First-principles data

Within r²SCAN, AlIn2Se2O2 [C2/m] is found to have a mean atomic volume of 17.6 Å3/atom.